First-principles data

DFT (r2SCAN) predicts that Hf$_3$MnPd$_{12}$ in P4/mmm has a unit-cell volume (16 atoms) of 249.3 Å³.

r²SCAN+rVV10 gives CsOsTeO$_6$ in P4$_1$22 a unit-cell volume (Z = 4) of 526.0 Å³.

DFT (PBE) gives CuPt-ordered InGaSb2 in R3m a unit-cell volume (hexagonal axes) of 399.2 Å³ and a number of formula units Z of 3.

MACE-MPA-0 (machine-learned potential) predicts that Pt$_5$Ni$_7$ in C222 has a unit-cell volume of 316.5 Å³ and a number of formula units Z of 2.